DFT results

formula, space group, theory, result
Mn2O9P2Ra, "C2, #5", Boltzmann equation in r²SCAN+U, "share of the lattice thermal conductivity that is tunnelling between modes at 300 K by the Boltzmann equation in r2SCAN+U 9.06 %; mean width of the phonons, as a share of their frequency, at 300 K by the Boltzmann equation in r2SCAN+U 2.07 %"
Lu3BiMo2O12, P2, Boltzmann equation in r²SCAN+U, "share of the lattice thermal conductivity that is tunnelling between modes at 300 K by the Boltzmann equation in r2SCAN+U 35.81 %; ratio of the best direction's lattice thermal conductivity to the worst's at 300 K by the Boltzmann equation in r2SCAN+U 1.23; lattice thermal conductivity in its worst direction at 300 K by the Boltzmann equation in r2SCAN+U 1.49 W/(m K); mean width of the phonons, as a share of their frequency, in r2SCAN+U at 300 K 3.7 %; mean lattice thermal conductivity in r2SCAN+U at 300 K 1.71 W/(m K)"